First-principles data

## GaP [P4_2/mnm, #136]
GFN1-xTB (tight binding) results
unit-cell volume: 189.5 Å³
number of formula units Z: 4

## Zn2AuHf [Immm, #71]
r2SCAN meta-GGA results
unit-cell volume (8 atoms): 129.6 Å³

## TiVNbHfO8 [Pmmm, #47]
DFT (PBEsol) results
unit-cell volume: 132.9 Å³
number of atoms in the cell: 12

## TaBiPb2O6 [R-3, #148]
DFT (PBE) results
unit-cell volume (hexagonal axes, 30 atoms): 465.8 Å³

## IrCo3 [Pm-3m, #221]
r2SCAN meta-GGA results
unit-cell volume (4 atoms): 48.20 Å³

## NaClF4 [I4/mcm]
r2SCAN meta-GGA results
unit-cell volume: 317.0 Å³
number of formula units Z: 4
volume per atom: 13.21 Å³

## Cs2AuSbI6 [P4/mmm]
MACE-MPA-0 (machine-learned potential) results
unit-cell volume: 453.7 Å³
number of atoms in the cell: 10

## BiAs7Se12 [Pm, #6]
HSE06 hybrid DFT results
unit-cell volume: 546.8 Å³
number of atoms in the cell: 20
volume per atom: 27.34 Å³

## Pt2Co3NiCu2Ru8 [I4mm]
DFT (PBEsol) results
unit-cell volume: 403.4 Å³
number of formula units Z: 2

## AuGeF6 [P-1, #2]
r²SCAN+rVV10 results
unit-cell volume (8 atoms): 102.8 Å³

## Cs3TaO8 [I-42m]
DFT-LDA results
unit-cell volume (Z = 2): 415.9 Å³
volume per atom: 17.33 Å³

## Nb2Ti7Mn2N9 [I4/mmm, #139]
r2SCAN meta-GGA results
unit-cell volume (40 atoms): 404.8 Å³

## ZnNiMn [I4mm, #107]
r2SCAN meta-GGA results
unit-cell volume (Z = 2): 76.14 Å³

## MnS2 [P2_1/m, #11]
DFT (PBE) results
unit-cell volume (Z = 2): 128.8 Å³

## PdCoSi [F-43m, #216]
DFT (PBEsol) results
unit-cell volume (12 atoms): 160.7 Å³

## HfCuIn [P63mc]
r²SCAN+SOC results
unit-cell volume (6 atoms): 111.2 Å³
volume per atom: 18.53 Å³

## In4LaCa [Imm2, #44]
vdW-DF2 results
unit-cell volume: 374.6 Å³
number of atoms in the cell: 12

## In2AsP [P-4m2, #115]
DFT (PBE) results
unit-cell volume: 112.0 Å³
number of formula units Z: 1

## Nb2MnLiO6 [R3, #146]
r2SCAN meta-GGA results
unit-cell volume (hexagonal axes): 333.3 Å³
number of formula units Z: 3

## Ca2GeO4 [P6_3mc, #186]
DFT (PBEsol) results
unit-cell volume (14 atoms): 205.9 Å³

## CoOs(NH3)6(SCN)6 [P-1, #2]
r²SCAN+rVV10 results
unit-cell volume (Z = 1): 499.0 Å³

## Zr2PtPd [P21/m]
MACE-MPA-0 (machine-learned potential) results
unit-cell volume (8 atoms): 154.5 Å³

## cinnabar-type HgSe [P3_221, #154]
r²SCAN+D4 results
unit-cell volume: 160.4 Å³
number of formula units Z: 3

## GeAs4S4 [I4_1/a, #88]
r²SCAN+rVV10 results
unit-cell volume: 870.8 Å³
number of atoms in the cell: 36